At the r2SCAN+rVV10 with HSE06 band edges level, the MgS (100) (Fm-3m)/GdNbO4 (110) (C2/c) interface, coincidence cell 2 (remark: 4f levels left out) shows a valence offset (film less substrate) of 1.53 eV and a conduction offset (film less substrate) of 0.173 eV. At the r2SCAN level, DyH3 (P-3c1) shows an electrons per atom (filled shells, Dy 5d) of 2.0, a band centre from the Fermi level (filled shells, Dy 5d) of -3.81 eV, an electrons per atom (filled shells, H 1s) of 1.2 and a band centre from the Fermi level (filled shells, H 1s) of -4.07 eV. At the r2SCAN + spin-orbit coupling level, Ag2CdGeO4 (I-4, no. 82) (remark: The undoped crystal's own electrons and holes change the coefficient by 10 μV/K or more up to 10²⁰ per cm³ at 300 K, up to 10²⁰ at 600 K and up to 10²¹ at 900 K, and the second set's often at heavier doping and lower temperature too. Those values, of which some even have their sign reversed, hang on the overlap, and on giving electrons and holes the same relaxation time. r2SCAN can close a real gap. HSE06 gives these bands a gap of 0.83 eV) shows a undoped Seebeck coefficient (300 K) of -19 μV/K, a undoped Seebeck coefficient (600 K) of -40 μV/K and a undoped Seebeck coefficient (900 K) of -57 μV/K. At the r2SCAN level, Sr6MgAl2 (Immm) shows a magnetisation of 0.025 T and a spin polarisation at Fermi level of -35 %. At the r2SCAN level, intermetallic Ti5Zn (Cmmm, no. 65) shows a field gradient Vzz (Zn) of 2.25 ×10²¹ V/m², a field gradient's asymmetry (Zn) of 0.21, a quadrupole coupling size (Zn) of 6.65 MHz and a highest NQR line (Zn) of 1.98 MHz. At the r2SCAN level, LaNi12 (I4/mmm) shows a field gradient Vzz (La) of 1.17 ×10²¹ V/m², a field gradient's asymmetry (La) of 0.00, a quadrupole coupling size (La) of 5.84 MHz and a highest NQR line (La) of 1.25 MHz. At the PBEsol level, the (010) facet of LaPTe (Pnma, no. 62) (4.0 Å thick layer) shows a surface energy of 0.68 J/m2. At the r2SCAN level, alpha-Zr5Si4 shows a vibrational free energy (50 K) of 43 meV/atom, a vibrational free energy (100 K) of 41 meV/atom, a vibrational free energy (200 K) of 29 meV/atom, a vibrational free energy (298 K) of 7 meV/atom, a vibrational free energy (600 K) of -102 meV/atom and a vibrational free energy (1000 K) of -305 meV/atom. At the r2SCAN+rVV10 level, C16H13Cl2FN2OS (P-1) shows a mean Bader charge (F) of -0.69 e. According to r2SCAN, 15R-SiC (R3m, no. 160) has an energy above hull of 0.0 meV/atom, a cohesive energy of 6.44 eV/atom and a density of 3.22 g/cm³. Measurements on it find a density of 3.21 g/cm³ (15R). Measurements on SiC (phase not stated) find a cohesive energy of 295 kcal/mol. At the r2SCAN level, Ni3P2 (C2/m) shows a formation energy of -0.44 eV/atom. According to r2SCAN+rVV10 with HSE06 band edges, a missing H atom in C28H20Br2HgN8O2 (P-1, no. 2) (2i site, fractional coordinates 0.21, 0.16, 0.21, in equilibrium with the competing phases the host would decompose into) has a formation energy with Fermi level at valence band top (charge +1) of 0.95 eV, a formation energy with Fermi level at valence band top (charge 0) of 2.13 eV and a formation energy with Fermi level at valence band top (charge -1) of 4.25 eV. According to r2SCAN+rVV10 shifted to the HSE06 gap, cesium copper bromide (Cs2CuBr7) (I4/mmm, no. 139) has a calculated onset above band gap of 0.01 eV, an onset of direct absorption at 10 per μm of 1.22 eV and an efficiency of an ideal solar cell 0.5 μm thick by direct absorption of 32.9 %. At the HSE06 level, a missing F atom in yttrium indium fluoride (YInF6) (Fm-3m, no. 225) shows a transition level above valence band (+1/0) of 6.03 eV, a transition level below conduction band (+1/0) of 2.27 eV, a transition level above valence band (0/-1) of 6.33 eV and a transition level below conduction band (0/-1) of 1.96 eV. At the r2SCAN level, nickel cobalt sulfide (Ni2CoS4) (Imma, no. 74) shows a mean interband ε2 from 800 to 2500 nm of 27. According to r2SCAN, Zr2SeS2 (C2/m) (remark: metallic, and in good metals electrons carry most of the heat) has a bulk over shear modulus of 1.69, a longitudinal sound speed of 5.29 km/s, a transverse sound speed of 3.05 km/s, a mean sound speed of 3.38 km/s, a Debye temperature of 362 K and a minimum lattice thermal conductivity of 0.82 W/(m K). According to PBEsol, intermetallic YPdAu4 (R3m, no. 160) has a density of states within about 0.2 eV of the Fermi level of 0.476 states/eV per atom, a Drude plasma energy (mean over directions) of 4.090 eV, a Drude plasma energy (in the basal plane) of 4.305 eV, a Drude plasma energy (along c) of 3.622 eV, a resistivity times mean free path, ρλ (mean over directions) of 15.55 10⁻¹⁶ Ω m² and a resistivity times mean free path, ρλ (in the basal plane) of 14.43 10⁻¹⁶ Ω m². At the r2SCAN level, W3O8 (Cmmm) shows a shear modulus of 142 GPa and a Young's modulus of 367 GPa. According to r2SCAN, MoTeSe (R3m) (remark: signs depend on the cell's orientation) has a second-harmonic coefficient (d33) of -112 pm/V, a second-harmonic coefficient (d22) of 12.4 pm/V and a second-harmonic coefficient (d31) of -8.07 pm/V. According to HSE06, InAl2Sn (Fm-3m) has a lowest optical phonon at the zone centre (negative if imaginary) of 88.06 cm⁻¹. According to HSE06, Lu7YO12 (I212121) has an electronic permittivity of 3.62, a refractive index of 1.90, a birefringence of 0.002, a reflectance below the gap of 0.097 and an electronic polarisability of 31.2 Å³ per formula unit. According to revTPSS, VRh3 (P63/mmc) has a density of states within about 0.2 eV of the Fermi level of 0.616 states/eV per atom. At the PBEsol level, Si3C2 (Imm2, no. 44) shows a density of states within about 0.4 eV of the Fermi level of 0.095 states/eV per atom. At the r2SCAN+rVV10 level, Pu3I7Cl (P3m1, no. 156) shows a magnetisation of 0.40 T and a spin polarisation at Fermi level of 100 %.